DFT results

[DFT (r2SCAN)] Li3Mn3Sn2 (P4mm) (remark: the magnetic order is undecided): net moment per formula unit = 3.7 μB
[DFT (PBE)] CaGaGeH (P3m1): magnetic moment = 0.00 μB/formula unit
[DFT (PBE)] GaMnTi₂Si₃ (Cmcm) (remark: another spin order may be lower): magnetic moment per formula unit = 1.65 μB
[DFT (PBE)] Dy₂SmO₄I (Cmcm) (remark: 4f moments left out): net magnetic moment = 0.00 μB per formula unit